First-principles data

With DFT (r2SCAN), we obtain for the yttrium hafnium gallium nitride Y6Hf12Ga4N9 in P-1 a volume of the unit cell (Z = 2) of 1014 Å³.
With DFT (r2SCAN), we obtain for Cl2 S3 V4 in R3m a volume of the unit cell (hexagonal axes, 27 atoms) of 485.2 Å³.
Calculations on RbHI2 in I4/mcm with hybrid DFT (HSE06) yield a volume of the unit cell of 632.3 Å³, a number of atoms in the cell of 16 and a volume per atom of 39.52 Å³.
Calculations on the potassium manganese thorium sulfide KMnThS3 in Cmcm with r²SCAN+rVV10 yield a volume of the unit cell of 604.6 Å³, a number of formula units Z of 4 and a volume per atom of 25.19 Å³.
With DFT (r2SCAN), we obtain for MnPdCuAu intermetallic in I-4m2 a volume of the unit cell (8 atoms) of 116.9 Å³.
With r²SCAN+rVV10, we obtain for NaCaB5O6(OH)6·5H2O in P-1 a volume of the unit cell of 655.2 Å³, a number of formula units Z of 2 and a volume per atom of 8.190 Å³.
With DFT-PBEsol, we obtain for Au3AgSn2 in Cmcm a volume of the unit cell of 513.7 Å³ and a number of formula units Z of 4.
With Stillinger-Weber (force field), we obtain for CdZn2S2Te in P3m1 a volume of the unit cell of 146.6 Å³ and a number of atoms in the cell of 6.
With r²SCAN+rVV10, we obtain for spinel MgSc2Se4 in Fd-3m a volume of the unit cell (56 atoms) of 1381 Å³.
Calculations on Mg2SnGeO6 in C2/m with DFT (r2SCAN) yield a volume of the unit cell of 199.8 Å³, a number of formula units Z of 2 and a volume per atom of 9.989 Å³.
With PET-OMat-S+D3(BJ) (machine-learned potential), we obtain for the bismuth indium sulfide BiInS3 in Cm a volume of the unit cell (Z = 4) of 470.1 Å³.
With r²SCAN+rVV10, we obtain for Sc3As2S in Immm a volume of the unit cell (12 atoms) of 232.9 Å³.
With DFT (r2SCAN), we obtain for the potassium silver gold oxide K2AgAuO2 in C2/m a volume of the unit cell of 311.0 Å³, a number of formula units Z of 2 and a volume per atom of 25.92 Å³.
Calculations on zinc-blende InSb in F-43m with DFT (r2SCAN) yield a volume of the unit cell (Z = 4) of 282.1 Å³.
Calculations on AuMg3Zn2 intermetallic in Amm2 with PBEsol+D3(BJ) yield a volume of the unit cell (Z = 2) of 194.0 Å³.
Calculations on NiTaP2 in P63/mmc with HISS yield a volume of the unit cell (Z = 2) of 109.0 Å³.